DFT results

Y3InO6 (space group Ia-3), element: O by the Bethe-Salpeter equation for an X-ray absorption spectrum (on r²SCAN's bands) -> Bethe–Salpeter O 1s photoabsorption cross section at the lowest-energy peak 1.48 Mb